First-principles data

TcC (P-6m2) was studied in DFT (r2SCAN), where its average volume per atom equals 9.8 Å^3/atom.
Within DFT (r2SCAN), the 121Sb nuclear gamma resonance (NGR) spectrum of La2 Pt4 Sb1 Sn3 (P-4m2, #115) is found to have an isomer shift at Sb nuclei (InSb standard) of 0.85 mm/s, a Sb quadrupole coupling constant of 5.17 mm/s, an electric field gradient Vzz at Sb of -11.8 ×10²¹ V/m² and an asymmetry parameter η of the Sb EFG tensor of 0.00.
Within DFT (r2SCAN), TlTm2CuS4 (Cmcm) (remark: 4f levels left out) is found to have an E_hull of 0.0 meV per atom, a D_calc of 6.86 g cm⁻³ and a formation energy with SOC of -1.665 eV/atom.
tetragonal Cu2HgSiTe4 (001) on a tetragonal BaHCl (001) substrate was studied in r2SCAN+rVV10, where its separation work equals 0.385 J/m2, its shortest distance across the interface equals 2.39 Å and its interfacial dipole energy equals 0.411 eV.